r²SCAN+rVV10 gives PtTeS (No. 12) an average interband ε₂ between 800 and 2500 nm of 23.

r2SCAN meta-GGA gives ordered Hf0.6Zr0.4 (No. 63) an average interband ε₂ between 800 and 2500 nm of 36.

r2SCAN meta-GGA predicts that V4W3Cr2 (No. 12) has an average interband ε₂ between 800 and 2500 nm of 43.

r2SCAN meta-GGA gives HfCuB (Cmcm) an average interband ε₂ between 800 and 2500 nm of 13.